First-principles data

Q: What does PET-OMAD, quasi-harmonic to first order (on a structure that the potential relaxed and DFT didn't) give for IrBi2 (P21/c)?
A: The mean linear thermal expansion at 300 K by a learned potential is 10.0 10⁻⁶/K, the mean linear thermal expansion from 300 to 1000 K by a learned potential is 10.2 10⁻⁶/K and the mean Grüneisen parameter at 300 K by a learned potential is 1.75.

Q: What does LDA give for Zn substituting for Al (site 3 of 4) in Al4TeSeS2 (P3m1) (1 in 16) (remark: doubtful: it includes the strain energy of another functional's geometry)?
A: The substitution energy is 0.60 eV.

As measured, PtRb2Cl6 (Fm-3m) has a density of 3.94 g/cm³ (290.65 K).
Task: estimate the r2SCAN+rVV10 result for PtRb2Cl6 (Fm-3m, no. 225).
Answer: density 4.06 g/cm³, energy above competing phases -184 meV/atom and cohesive energy 3.29 eV/atom

Q: What does r2SCAN+U fit to orders give for Al3CrO6 (R3) (transition: Néel)?
A: The Curie-Weiss temperature by the fit to orders is -9 K.

Task: estimate the r2SCAN result for CrNaON (Pna21, no. 33).
Answer: formation energy -1.26 eV per atom

Q: What does PBEsol, from the optical spectrum give for InSnTe (P3m1) (wavelength: 300, thickness: 10)?
A: The plasma energy of the free electrons is 7.15 eV.

Task: estimate the DD-r2SCANH with spin-orbit coupling result for TaLiCs2S4 (Fddd, no. 70).
Answer: excess of the least direct gap over the band gap by DD-r2SCANH 0.00 eV

Q: What does HSE06@PBE give for zircon-type ZrSiO4 (at p = 10 GPa)?
A: The calculated smallest direct gap is 7.493 eV.

Q: What does r2SCAN give for PtLuC2 (Amm2, no. 38)?
A: The formation energy is -0.27 eV per atom.

Q: What does r2SCAN give for RuPtAgAl (F-43m)?
A: The lowest optical phonon at the zone centre (negative if imaginary) is 139.4 cm⁻¹, the electron-phonon coupling constant λ is 0.432 and the electrons' mean free path at 300 K is 4.437 nm.

Q: What does r2SCAN+U give for ilmenite-type MnNiO3?
A: The density is 5.67 g/cm³ and the energy above competing phases is -42 meV/atom.

Task: estimate the PBEsol result for BeHgS2 (R3m) (+1.2% uniaxial strain along [0001]).
Answer: volume 19.3 Å³ per atom

Task: estimate the r2SCAN result for Cu2Li7Si (Imma, no. 74).
Answer: volume 15.3 Å³ per atom

Q: What does PBEsol give for Ta3NbC4 (P4/mmm)?
A: The volume is 11.0 Å³ per atom.

Q: What does PBE give for W2Ti (P-3m1, no. 164)?
A: The volume is 16.1 Å³ per atom.

Task: estimate the HSE06 result for BeKAs (Cmcm, no. 63) (remark: without LO-TO splitting).
Answer: highest zone-center phonon frequency 665 cm⁻¹

Task: estimate the PBEsol with the coupling to phonons result for InAgLi2 (F-43m, no. 216).
Answer: Sommerfeld coefficient γ 4.17 mJ/(mol K²)

Experiment gives PbCsF3 (Pm-3m) a density of 6 g/cm³.
Task: estimate the r2SCAN result for PbCsF3 (R3c, no. 161).
Answer: density 5.98 g/cm³, energy above competing phases -15 meV/atom and cohesive energy 3.93 eV/atom

Task: estimate the LDA (VWN) result for AlGaN2 (P4/mmm, no. 123).
Answer: calculated smallest direct gap 2.111 eV

Task: estimate the r2SCAN result for ZrNiB4 (Cmmm).
Answer: formation energy -0.60 eV per atom

Task: estimate the r2SCAN result for CsFe(CO3)2 (I-42d).
Answer: calculated band gap 1.98 eV

Q: What does r2SCAN give for AuCuO2 (C2/m, no. 12)?
A: The density is 9.57 g/cm³, the energy above competing phases is 24 meV/atom, the cohesive energy is 3.71 eV/atom and the states at Fermi level is 0.47 per eV per atom.

Task: estimate the revPBE result for C15 HfZn2 (Fd-3m) (+1.5% shear strain between [001] and [110]).
Answer: density of states within about 0.2 eV of the Fermi level 1.111 states/eV per atom

Experimentally, Ta (Im-3m) at ambient pressure has an electron–phonon coupling constant of 0.65 (by McMillan's formula, from Tc and Debye temperature, mu* = 0.13).
Q: What does PBEsol give for Ta (Im-3m) (at 3 GPa)?
A: The electron-phonon coupling constant λ is 0.924 and the electrons' mean free path at 300 K is 3.857 nm.

Q: What does PBE give for Hf4Sc2O11 (P1, no. 1)?
A: The density is 7.72 g/cm³, the energy above competing phases is 69 meV/atom and the cohesive energy is 7.44 eV/atom.

Q: What does r2SCAN+rVV10 give for ScInOCl2 (Cmcm)?
A: The net magnetic moment is 0.00 μB per atom.

Q: What does r2SCAN, averaged at 300 K give for ZnGeTeO6 (P312, no. 149)?
A: The mean hole mass is 3.76 mₑ.

Q: What does r2SCAN+rVV10 give for LiNa2I3 (Cmc21, no. 36)?
A: The formation energy is -1.37 eV per atom.

Task: estimate the PBE result for Na3KO2 (Pn-3m, no. 224).
Answer: mean electron effective mass 0.33 electron masses

Measurements on AlPO4 (phase not stated) find a formation enthalpy of -1733.8 kJ/mol (single crystal, 298 K).
Q: What does the RPA on formation and cohesion (on PBEsol's orbitals) give for AlPO4 (I-4, no. 82)?
A: The formation energy by the RPA is -2.80 eV per atom and the cohesive energy by the RPA is 5.50 eV per atom.

As measured, BaLiF3 (Pm-3m) has a band gap of 9.8 eV.
Task: estimate the HSE06@PBE result for inverse perovskite BaLiF3.
Answer: calculated band gap 8.90 eV

Q: What does LDA give for an atomically thin sheet of α-MoTe2 (1-layer)?
A: The cleavage energy is 0.24 J/m².